tetragonal Ta$_4$Pt$_5$ (No. 139) by r2SCAN => density 19.23 g/cm³, avg. NN distance r$_{NN}$ 2.786 Å, lattice constant a 8.727 Å, unit-cell edge length c 3.852 Å, mean bond length between the Pt site and its 12 nearest neighbours 2.838 Å
triclinic Sb$_2$Si$_3$S$_6$ (No. 2) by r2SCAN+rVV10 => density 3.09 g/cm³, decomposition energy ΔE$_d$ (compound minus competing phases) 22 meV per atom, cohesion energy 4.09 eV/atom
melt-quenched amorphous W$_{55}$B$_{40}$Ta$_5$ by r2SCAN (remark: a learned potential made the glass) => density 15.5 g/cm³
orthorhombic Zn$_2$Ga$_3$Sn (No. 63) by r2SCAN (remark: elastically unstable) => density 6.86 g/cm³
Ni3IrTe8 (C2/m) by r2SCAN+rVV10 => density 8.28 g/cm³, decomposition energy ΔE$_d$ (compound minus competing phases) 5 meV per atom, cohesion energy 3.79 eV/atom, electronic density of states at the Fermi level N(E$_F$) 0.41 per eV per atom
monoclinic HfZr$_2$C (No. 8), spin-restricted by r2SCAN => density 8.36 g/cm³, cohesion energy 6.88 eV/atom, electronic density of states at the Fermi level N(E$_F$) 0.453 per eV per atom
glassy 53.2Al$_2$O$_3$-30.3La$_2$O$_3$-16.5SiO$_2$ (mol%) by a learned potential => density 4.197 g/cm³, atomic density 72.505 atoms/nm³, average cation coordination number 5.164
melt-quenched amorphous Co$_{68}$B$_{32}$ by r2SCAN (remark: a learned potential made the glass) => density 8.03 g/cm³
antifluorite Ca$_2$Sn by r2SCAN => density 3.08 g/cm³, decomposition energy ΔE$_d$ (compound minus competing phases) 12 meV per atom, cohesion energy 3.23 eV/atom [expt.: Ca2Sn (Pnma): density = 3.47 g/cm³ (single crystal, 273 K)]
trigonal SrHo$_2$Te$_3$ (No. 164) by r2SCAN => density 7.13 g/cm³, decomposition energy ΔE$_d$ (compound minus competing phases) 35 meV per atom, electronic density of states at the Fermi level N(E$_F$) 0.37 per eV per atom
melt-quenched amorphous Fe$_{66}$Co$_{20}$Y$_{14}$ by r2SCAN (remark: a learned potential made the glass) => density 7.05 g/cm³
orthorhombic YGeTe$_4$ (No. 36) by r2SCAN+rVV10 => density 5.86 g/cm³, decomposition energy ΔE$_d$ (compound minus competing phases) 79 meV per atom, cohesion energy 3.73 eV/atom, electronic density of states at the Fermi level N(E$_F$) 0.32 per eV per atom
monoclinic Na$_2$BiSbSe$_4$ (No. 10) by r2SCAN => density 5.45 g/cm³, decomposition energy ΔE$_d$ (compound minus competing phases) 18 meV per atom, cohesion energy 2.92 eV/atom
rhombohedral Li$_3$WN$_3$ (No. 160) by r2SCAN => density 5.83 g/cm³, decomposition energy ΔE$_d$ (compound minus competing phases) 129 meV per atom, cohesion energy 4.59 eV/atom